Simulation summary

PET-OMAD-S (machine-learned potential) run on Bi2 Ga1 Hf3 Zr3 (#189) finished: unit cell volume = 195.8 Å³, number of formula units Z = 1
r²SCAN+U+rVV10 run on Bi1 I6 Tl1 V1 (#149) finished: unit cell volume = 372.5 Å³, number of formula units Z = 1
GGA-PBEsol run on Ba3 Ga1 Pd3 Si2 Zn3 (#8) finished: unit cell volume = 554.8 Å³, number of formula units Z = 2
PET-OMAD-S (machine-learned potential) run on Sc4Cu4O4SSe3 (P4mm) finished: unit cell volume (16 atoms) = 226.0 Å³
r²SCAN run on In2 Se2 Te3 (#9) finished: unit cell volume = 962.1 Å³, number of atoms in the cell = 28, volume per atom = 34.36 Å³
r²SCAN run on C40 tantalum digermanide finished: unit cell volume (Z = 3) = 144.3 Å³, volume per atom = 16.03 Å³
vdW-DF2 run on Hg1 Mn1 Te2 (#156) (remark: not the ground state) finished: unit cell volume = 149.1 Å³, number of atoms in the cell = 4
r²SCAN+rVV10 run on CLLB (Cs2LiLaBr6) (#164) finished: unit cell volume (10 atoms) = 354.4 Å³, volume per atom = 35.44 Å³
GGA-PBEsol run on PtNiGeSi (Pmc21) finished: unit cell volume (8 atoms) = 111.9 Å³, volume per atom = 13.99 Å³
r²SCAN run on Cu5 Ni5 Y2 (#47) finished: unit cell volume = 165.4 Å³, number of formula units Z = 1
r²SCAN run on Zr2Co2Ga (Immm) finished: unit cell volume = 159.8 Å³, number of atoms in the cell = 10, volume per atom = 15.98 Å³
r²SCAN+rVV10 run on KCrP2Se5S2 (C2) finished: unit cell volume (22 atoms) = 567.2 Å³
r²SCAN+rVV10 run on Cl2 Eu2 Se1 (#164) finished: unit cell volume = 139.2 Å³, number of atoms in the cell = 5, volume per atom = 27.84 Å³
GGA-PBEsol run on CuAl7Ti8N16 (P-1) finished: unit cell volume = 285.8 Å³, number of atoms in the cell = 32
r²SCAN run on Mn1 Mo1 N2 (#194) finished: unit cell volume = 79.84 Å³, number of atoms in the cell = 8
SevenNet-0+D3(BJ) (machine-learned potential) run on K4 O6 Si1 Sn1 (#11) finished: unit cell volume = 381.5 Å³, number of formula units Z = 2
OFR2 run on Y2TaVO8 (I-4m2) finished: unit cell volume = 331.7 Å³, number of formula units Z = 2
r²SCAN+rVV10 run on Hf2 Po3 Sc1 Te3 (#162) finished: unit cell volume (18 atoms) = 572.8 Å³
GGA-PBEsol run on Si2PN (P2/m) finished: unit cell volume (Z = 2) = 130.3 Å³, volume per atom = 16.29 Å³
r²SCAN+rVV10 run on K2 Mn3 Te4 (#72) finished: unit cell volume = 1131 Å³, number of formula units Z = 4
r²SCAN run on WCo2Al (P4/mmm) finished: unit cell volume (Z = 1) = 48.01 Å³, volume per atom = 12.00 Å³
r²SCAN run on Cs4 Ga3 Sb13 Zn7 (#161) finished: unit cell volume (hexagonal axes) = 4857 Å³, number of atoms in the cell = 162
r²SCAN run on Ca1 Hf1 O6 Te1 (#149) finished: unit cell volume (9 atoms) = 122.4 Å³
PBE+D3 run on CsCl-type cobalt aluminide finished: unit cell volume (Z = 1) = 22.40 Å³